Calculated properties

Cu2ZnTcO6 (space group P1, no. 1) was studied in r2SCAN+rVV10, where its unit cell volume (10 atoms) equals 103.3 Å³.
K8Tl3Ta2O6F9 (space group I4/mmm, no. 139) was studied in DFT-r2SCAN, where its unit cell volume equals 1012 Å³ and its number of formula units Z equals 2.
YMnGe (space group Pnma, no. 62) was studied in DFT-PBE, where its unit cell volume equals 232.8 Å³ and its number of atoms in the cell equals 12.
PdCoSi2 (space group Pmc21) was studied in DFT-PBE, where its unit cell volume equals 106.3 Å³, its number of formula units Z equals 2 and its volume per atom equals 13.29 Å³.